Q: What does r2SCAN give for Tb$_4$FeGa$_6$Ge$_6$ [Im$\bar{3}$m, #229]?
A: The iron electric field gradient (V$_{zz}$) is 0.00 ×10²¹ V/m², the gallium electric field gradient (V$_{zz}$) is 5.96 ×10²¹ V/m², the Ga-site field-gradient asymmetry parameter is 0.00, the abs(C$_Q$) for Ga is 24.7 MHz, the highest NQR transition frequency for Ga is 12.3 MHz and the germanium electric field gradient (V$_{zz}$) is 1.12 ×10²¹ V/m².

Q: What does r2SCAN+rVV10 give for (C$_6$H$_{18}$N$_2$)Cl$_2$ [P$\bar{1}$, #2]?
A: The nitrogen electric field gradient (V$_{zz}$) is -3.17 ×10²¹ V/m², the N-site field-gradient asymmetry parameter is 0.27, the abs(C$_Q$) for N is 1.57 MHz, the highest NQR transition frequency for N is 1.28 MHz, the chlorine electric field gradient (V$_{zz}$) is 3.26 ×10²¹ V/m² and the Cl-site field-gradient asymmetry parameter is 0.32.

Q: What does r2SCAN give for Y$_2$NiPtC [P4/mmm, #123]?
A: The carbon electric field gradient (V$_{zz}$) is -2.46 ×10²¹ V/m² and the C-site field-gradient asymmetry parameter is 0.00.

Task: estimate the r2SCAN result for Ni$_8$Si [I4/mmm, #139].
Answer: silicon electric field gradient (V$_{zz}$) 0.05 ×10²¹ V/m² and Si-site field-gradient asymmetry parameter 0.00

Task: estimate the r2SCAN result for La$_2$Ni$_4$Ga$_3$Ge [P$\bar{4}$m2, #115].
Answer: lanthanum electric field gradient (V$_{zz}$) 2.16 ×10²¹ V/m², La-site field-gradient asymmetry parameter 0.31, abs(C$_Q$) for La 10.8 MHz, highest NQR transition frequency for La 2.28 MHz, germanium electric field gradient (V$_{zz}$) -7.00 ×10²¹ V/m² and Ge-site field-gradient asymmetry parameter 0.00

Task: estimate the r2SCAN+U result for MgCrTi(PO4)3 [R3c].
Answer: magnesium electric field gradient (V$_{zz}$) -1.03 ×10²¹ V/m², Mg-site field-gradient asymmetry parameter 0.00, abs(C$_Q$) for Mg 4.94 MHz, highest NQR transition frequency for Mg 1.48 MHz, chromium electric field gradient (V$_{zz}$) 0.62 ×10²¹ V/m² and Cr-site field-gradient asymmetry parameter 0.00

Task: estimate the r2SCAN result for NdCdTl [P6$_3$/mmc, #194].
Answer: cadmium electric field gradient (V$_{zz}$) 9.54 ×10²¹ V/m², Cd-site field-gradient asymmetry parameter 0.00, thallium electric field gradient (V$_{zz}$) 13.2 ×10²¹ V/m² and Tl-site field-gradient asymmetry parameter 0.00

Q: What does r2SCAN give for cubic sodium tetraselenophosphate?
A: The sodium electric field gradient (V$_{zz}$) is -0.89 ×10²¹ V/m², the Na-site field-gradient asymmetry parameter is 0.00, the abs(C$_Q$) for Na is 2.23 MHz, the highest NQR transition frequency for Na is 1.11 MHz, the phosphorus electric field gradient (V$_{zz}$) is 0.00 ×10²¹ V/m² and the selenium electric field gradient (V$_{zz}$) is 49.0 ×10²¹ V/m².

Task: estimate the r2SCAN result for RhPt$_6$Zn [P4/mmm, #123].
Answer: rhodium electric field gradient (V$_{zz}$) 4.37 ×10²¹ V/m², Rh-site field-gradient asymmetry parameter 0.00, zinc electric field gradient (V$_{zz}$) -0.51 ×10²¹ V/m², Zn-site field-gradient asymmetry parameter 0.00, abs(C$_Q$) for Zn 1.49 MHz and highest NQR transition frequency for Zn 0.448 MHz

Q: What does r2SCAN+rVV10 give for CsPbInBr$_4$ [I4mm, #107]?
A: The indium electric field gradient (V$_{zz}$) is -12.7 ×10²¹ V/m², the In-site field-gradient asymmetry parameter is 0.00, the abs(C$_Q$) for In is 238 MHz and the highest NQR transition frequency for In is 39.6 MHz.

Q: What does r2SCAN give for CaRhIn$_2$ [Cmcm, #63]?
A: The indium electric field gradient (V$_{zz}$) is 8.33 ×10²¹ V/m², the In-site field-gradient asymmetry parameter is 0.33, the abs(C$_Q$) for In is 155 MHz and the highest NQR transition frequency for In is 25.7 MHz.

Q: What does r2SCAN+rVV10 give for Be$_2$PtBr$_8$ [C2/m, #12]?
A: The beryllium electric field gradient (V$_{zz}$) is -0.32 ×10²¹ V/m², the Be-site field-gradient asymmetry parameter is 0.21, the abs(C$_Q$) for Be is 0.408 MHz and the highest NQR transition frequency for Be is 0.206 MHz.

Q: What does r2SCAN give for ZrPd12Au6 [R-3]?
A: The zirconium electric field gradient (V$_{zz}$) is -1.32 ×10²¹ V/m², the Zr-site field-gradient asymmetry parameter is 0.00, the abs(C$_Q$) for Zr is 5.60 MHz and the highest NQR transition frequency for Zr is 1.68 MHz.

Q: What does r2SCAN give for ordered Ba$_{0.5}$Sr$_{0.5}$ZnOSe [P3m1, #156]?
A: The barium electric field gradient (V$_{zz}$) is 9.87 ×10²¹ V/m², the Ba-site field-gradient asymmetry parameter is 0.00, the abs(C$_Q$) for Ba is 56.3 MHz, the highest NQR transition frequency for Ba is 28.2 MHz, the strontium electric field gradient (V$_{zz}$) is 9.81 ×10²¹ V/m² and the Sr-site field-gradient asymmetry parameter is 0.00.

Q: What does r2SCAN give for RhIr$_2$Ga$_4$ [I4/mmm, #139]?
A: The rhodium electric field gradient (V$_{zz}$) is 4.82 ×10²¹ V/m², the Rh-site field-gradient asymmetry parameter is 0.00, the gallium electric field gradient (V$_{zz}$) is 9.60 ×10²¹ V/m², the Ga-site field-gradient asymmetry parameter is 0.32, the abs(C$_Q$) for Ga is 39.7 MHz and the highest NQR transition frequency for Ga is 20.2 MHz.

Q: What does r2SCAN give for Mg$_3$Ni$_2$RhIn$_3$ [P$\bar{6}$2m, #189]?
A: The magnesium electric field gradient (V$_{zz}$) is -1.22 ×10²¹ V/m², the Mg-site field-gradient asymmetry parameter is 0.36, the abs(C$_Q$) for Mg is 5.87 MHz, the highest NQR transition frequency for Mg is 1.72 MHz, the nickel electric field gradient (V$_{zz}$) is 1.53 ×10²¹ V/m² and the Ni-site field-gradient asymmetry parameter is 0.00.

Q: What does r2SCAN+rVV10 give for Cs$_3$CeAc$_3$Te$_8$ [R$\bar{3}$m, #166]?
A: The actinium electric field gradient (V$_{zz}$) is 8.51 ×10²¹ V/m² and the Ac-site field-gradient asymmetry parameter is 0.22.

Task: estimate the r2SCAN result for La$_3$Ag$_9$Ga$_2$ [Immm, #71].
Answer: gallium electric field gradient (V$_{zz}$) -4.82 ×10²¹ V/m², Ga-site field-gradient asymmetry parameter 0.13, abs(C$_Q$) for Ga 19.9 MHz and highest NQR transition frequency for Ga 9.99 MHz

Q: What does r2SCAN+rVV10 give for C11H8ClN3O [P-1]?
A: The oxygen electric field gradient (V$_{zz}$) is -15.4 ×10²¹ V/m², the O-site field-gradient asymmetry parameter is 0.19, the abs(C$_Q$) for O is 9.53 MHz, the highest NQR transition frequency for O is 2.84 MHz, the chlorine electric field gradient (V$_{zz}$) is 34.8 ×10²¹ V/m² and the Cl-site field-gradient asymmetry parameter is 0.08.

Q: What does r2SCAN give for Mg2RhGe2 [P4/mbm]?
A: The magnesium electric field gradient (V$_{zz}$) is -0.26 ×10²¹ V/m², the Mg-site field-gradient asymmetry parameter is 0.01, the abs(C$_Q$) for Mg is 1.24 MHz, the highest NQR transition frequency for Mg is 0.371 MHz, the rhodium electric field gradient (V$_{zz}$) is 6.76 ×10²¹ V/m² and the Rh-site field-gradient asymmetry parameter is 0.00.

Task: estimate the r2SCAN+rVV10 result for C$_{28}$H$_{46}$Ni [P$\bar{1}$, #2].
Answer: nickel electric field gradient (V$_{zz}$) 11.1 ×10²¹ V/m², Ni-site field-gradient asymmetry parameter 0.09, abs(C$_Q$) for Ni 43.5 MHz and highest NQR transition frequency for Ni 21.8 MHz

Task: estimate the r2SCAN result for Ca$_5$As$_3$F [I4/mcm, #140].
Answer: fluorine electric field gradient (V$_{zz}$) 0.55 ×10²¹ V/m² and F-site field-gradient asymmetry parameter 0.00

Q: What does r2SCAN give for NbFe$_2$Pt [P4/mmm, #123]?
A: The niobium electric field gradient (V$_{zz}$) is 1.55 ×10²¹ V/m², the Nb-site field-gradient asymmetry parameter is 0.00, the abs(C$_Q$) for Nb is 12.0 MHz, the highest NQR transition frequency for Nb is 1.99 MHz, the iron electric field gradient (V$_{zz}$) is -2.46 ×10²¹ V/m² and the Fe-site field-gradient asymmetry parameter is 0.81.

Task: estimate the r2SCAN result for Hf$_3$TaC$_2$As$_2$ [P3m1, #156].
Answer: tantalum electric field gradient (V$_{zz}$) -6.00 ×10²¹ V/m², Ta-site field-gradient asymmetry parameter 0.00, abs(C$_Q$) for Ta 460 MHz and highest NQR transition frequency for Ta 98.5 MHz

Task: estimate the r2SCAN result for potassium tetraperoxovanadate [I$\bar{4}$2m, #121].
Answer: vanadium electric field gradient (V$_{zz}$) -9.93 ×10²¹ V/m², V-site field-gradient asymmetry parameter 0.00, abs(C$_Q$) for V 12.5 MHz and highest NQR transition frequency for V 2.68 MHz

Task: estimate the r2SCAN+rVV10 result for Fr5AuO2Te [P4/mmm].
Answer: oxygen electric field gradient (V$_{zz}$) 11.0 ×10²¹ V/m², O-site field-gradient asymmetry parameter 0.00, abs(C$_Q$) for O 6.80 MHz, highest NQR transition frequency for O 2.04 MHz, tellurium electric field gradient (V$_{zz}$) 0.53 ×10²¹ V/m² and Te-site field-gradient asymmetry parameter 0.00

Q: What does r2SCAN give for Ra$_2$SrPoO$_6$ [R$\bar{3}$, #148]?
A: The polonium electric field gradient (V$_{zz}$) is 0.169 ×10²¹ V/m², the Po-site field-gradient asymmetry parameter is 0.00, the oxygen electric field gradient (V$_{zz}$) is 10.4 ×10²¹ V/m², the O-site field-gradient asymmetry parameter is 0.06, the abs(C$_Q$) for O is 6.46 MHz and the highest NQR transition frequency for O is 1.94 MHz.

Task: estimate the r2SCAN+rVV10 result for Na$_2$BeGeTe$_4$ [I$\bar{4}$, #82].
Answer: beryllium electric field gradient (V$_{zz}$) 0.22 ×10²¹ V/m², Be-site field-gradient asymmetry parameter 0.00, abs(C$_Q$) for Be 0.276 MHz, highest NQR transition frequency for Be 0.138 MHz, germanium electric field gradient (V$_{zz}$) 2.00 ×10²¹ V/m² and Ge-site field-gradient asymmetry parameter 0.00

Q: What does r2SCAN+U give for Sr$_2$MnSi$_2$O$_7$ melilite?
A: The strontium electric field gradient (V$_{zz}$) is -6.04 ×10²¹ V/m², the Sr-site field-gradient asymmetry parameter is 0.30, the abs(C$_Q$) for Sr is 44.6 MHz, the highest NQR transition frequency for Sr is 7.37 MHz, the manganese electric field gradient (V$_{zz}$) is 3.49 ×10²¹ V/m² and the Mn-site field-gradient asymmetry parameter is 0.00.

Q: What does r2SCAN give for D023 titanium trialuminide?
A: The titanium electric field gradient (V$_{zz}$) is -1.02 ×10²¹ V/m², the Ti-site field-gradient asymmetry parameter is 0.00, the abs(C$_Q$) for Ti is 6.09 MHz and the highest NQR transition frequency for Ti is 1.30 MHz.

Q: What does r2SCAN give for CaYbH$_2$Cl$_2$ [P4mm, #99]?
A: The calcium electric field gradient (V$_{zz}$) is 0.74 ×10²¹ V/m², the Ca-site field-gradient asymmetry parameter is 0.00, the abs(C$_Q$) for Ca is 0.733 MHz, the highest NQR transition frequency for Ca is 0.157 MHz, the hydrogen electric field gradient (V$_{zz}$) is -0.054 ×10²¹ V/m² and the H-site field-gradient asymmetry parameter is 0.16.

Task: estimate the r2SCAN result for Au$_6$Ge$_2$Bi [C2/m, #12].
Answer: germanium electric field gradient (V$_{zz}$) 1.74 ×10²¹ V/m², Ge-site field-gradient asymmetry parameter 0.51, abs(C$_Q$) for Ge 8.23 MHz, highest NQR transition frequency for Ge 1.34 MHz and bismuth electric field gradient (V$_{zz}$) 15.0 ×10²¹ V/m²